Calculated properties

- Ti₂O₃(011̄2) deposited on AlGaN₂(100) [wurtzite (11-20)]: r2SCAN+rVV10 shortest interatomic distance across the interface 1.79 Å, dipole-induced potential shift at the interface -0.535 eV